Simulation summary

## HfZr2S6 (P-3m1)
PET-MAD-S 1.6 (machine-learned potential) results
unit cell volume: 174.2 Å³
number of atoms in the cell: 9

## Mn5Pd (Amm2)
DFT-r2SCAN results
volume of the unit cell: 134.2 Å³
number of formula units Z: 2
volume per atom: 11.18 Å³

## HgTe (P63/mmc)
DFT-PBE results
volume of the conventional unit cell (Z = 2): 151.3 Å³

## Ti6TaBi (Amm2)
DFT-r2SCAN results
volume of the unit cell (16 atoms): 292.8 Å³

## chalcopyrite ZnSiAs2 (I-42d)
DFT-PBEsol results
volume of the conventional unit cell (Z = 4): 342.1 Å³

## Pb2HgSnS4 (Pmm2)
DFT-r2SCAN results
cell volume V: 197.6 Å³
number of atoms in the cell: 8

## Ba2MgZnGe2 (P-4m2)
DFT-HSE06 results
cell volume: 166.2 Å³
number of formula units Z: 1
volume per atom: 27.71 Å³

## Cs4CdZnGe2 (C2/m)
DFT-r2SCAN results
volume of the unit cell: 644.4 Å³
number of formula units Z: 2

## HfIr (P4/mmm)
optB88-vdW results
volume of the unit cell: 34.86 Å³
number of formula units Z: 1

## Pb2Bi2S3Po2 (P-3m1)
DFT (LDA) results
volume of the conventional unit cell (Z = 1): 255.5 Å³

## Y2Ga3Al2N7 (R3m)
PET-OMAD-S+D3(BJ) (machine-learned potential) results
volume of the unit cell (hexagonal axes): 429.8 Å³
number of atoms in the cell: 42

## ordered PbTi0.5Hf0.5O3 (Pmm2)
optB88-vdW results
cell volume V (10 atoms): 137.3 Å³

## Ca3Y5As4 (R-3m)
DFT-r2SCAN results
unit cell volume (hexagonal axes): 1120 Å³
number of atoms in the cell: 36

## Ge3SeTe2 (I4/mmm)
DFT-r2SCAN results
cell volume: 301.9 Å³
number of atoms in the cell: 12

## CuMnTe2 (R-3m)
SevenNet-0 (machine-learned potential) results
unit-cell volume (hexagonal axes, Z = 3): 261.6 Å³

## Mn2VGe (Fm-3m)
DFT-r2SCAN results
volume of the conventional unit cell (Z = 4): 222.2 Å³

## Zr3Zn (Pm-3m)
r2SCAN+rVV10 results
volume of the unit cell (4 atoms): 81.00 Å³
volume per atom: 20.25 Å³

## NiNb8PTe8 (Pba2)
r2SCAN+rVV10 results
unit cell volume (36 atoms): 932.0 Å³

## YScN2 (Pmmn)
DFT-PBEsol results
volume of the unit cell: 101.9 Å³
number of atoms in the cell: 8

## Ba3LaNi8SiAs7 (P4mm)
DFT-r2SCAN results
conventional cell volume (Z = 1): 386.8 Å³
volume per atom: 19.34 Å³

## AgHg3BiO6 (R-3c)
DFT-PBEsol results
unit cell volume (hexagonal axes, 66 atoms): 1051 Å³

## TaCo6Cu (P4/mmm)
MACE-MPA-0 (machine-learned potential) results
unit cell volume: 94.08 Å³
number of atoms in the cell: 8

## V2CS2 (P-3m1)
r2SCAN+rVV10 results
unit cell volume (5 atoms): 67.85 Å³

## LiSiBO4 (I-4)
DFT-r2SCAN results
unit cell volume (14 atoms): 131.6 Å³